Computed values

crystal  symmetry  system  method  phonon ⟨Γ/ω⟩ at 300 K (MLIP, BTE) [%]
K3LiSi4  P21/c  temperature: 300  Boltzmann equation in PET-MAD, on a structure that the potential relaxed and DFT didn't  8.60
InYSe₂  R3̄m  temperature: 300  Boltzmann equation in PET-MAD, on a structure that the potential relaxed and DFT didn't  14.70
Cs₂SeO₃ (cesium selenite)  P3̄m1  temperature: 300  Boltzmann equation in PET-MAD, on a structure that the potential relaxed and DFT didn't  43.00
AuTlS  Pbca  temperature: 300  Boltzmann equation in PET-MAD, on a structure that the potential relaxed and DFT didn't  9.20